DFT results

compound & space group & functional & result \\
\hline
orthorhombic Cu$_{14}$AuZn & No. 38 & DFT-r2SCAN & mean Cu Bader volume 11.7 Å3; mean Au Bader volume 17.6 Å3; mean Zn Bader volume 11.2 Å3 \\
Y5Pd4Au & P4/mmm & DFT-r2SCAN & mean Y Bader volume 15.5 Å3; mean Pd Bader volume 27.5 Å3; mean Au Bader volume 29.6 Å3 \\
monoclinic PbCm$_{2}$Si$_{2}$S$_{8}$ & No. 9 & DFT-r2SCAN & mean Pb Bader volume 25.5 Å3; average QTAIM atomic volume of Cm 19.9 Å3; mean Si Bader volume 5.3 Å3; mean S Bader volume 29.0 Å3 \\
orthorhombic ordered Hf$_{0.5}$Zr$_{0.5}$Au$_{3}$ & No. 25 & DFT-r2SCAN & mean Hf Bader volume 12.8 Å3; mean Zr Bader volume 12.9 Å3; mean Au Bader volume 19.9 Å3 \\
orthorhombic Li$_{5}$ReN$_{4}$ & No. 59 & DFT-r2SCAN & mean Li Bader volume 3.2 Å3; mean Re Bader volume 13.1 Å3; mean N Bader volume 19.6 Å3 \\
La2Os2Cl & P63/mmc & r2SCAN+rVV10 & mean La Bader volume 23.7 Å3; mean Os Bader volume 24.9 Å3; mean Cl Bader volume 32.2 Å3 \\
monoclinic Na$_{3}$ScPu$_{2}$S$_{6}$ & No. 12 & DFT-r2SCAN & mean Na Bader volume 9.4 Å3; mean Sc Bader volume 10.5 Å3; mean Pu Bader volume 20.2 Å3; mean S Bader volume 32.1 Å3 \\
cubic IrZn$_{4}$ & No. 229 & DFT-r2SCAN & mean Ir Bader volume 23.5 Å3; mean Zn Bader volume 17.4 Å3 \\
tetragonal Hf$_{2}$Ir$_{2}$Sn & No. 127 & DFT-r2SCAN & mean Hf Bader volume 12.7 Å3; mean Ir Bader volume 22.7 Å3; mean Sn Bader volume 22.5 Å3 \\
La3MgIn2 & P-3m1 & DFT-r2SCAN & mean La Bader volume 27.9 Å3; mean Mg Bader volume 24.5 Å3; mean In Bader volume 39.3 Å3 \\
KNaTeO3·3H2O & P31c & DFT-r2SCAN & mean K Bader volume 18.9 Å3; mean Na Bader volume 8.5 Å3; mean H Bader volume 1.6 Å3; mean Te Bader volume 21.8 Å3; mean O Bader volume 17.3 Å3 \\
monoclinic Tl$_{2}$Pt(CN)$_{4}$ & No. 14 & DFT-r2SCAN & mean Tl Bader volume 30.8 Å3; mean Pt Bader volume 19.7 Å3; mean C Bader volume 11.5 Å3; mean N Bader volume 21.3 Å3 \\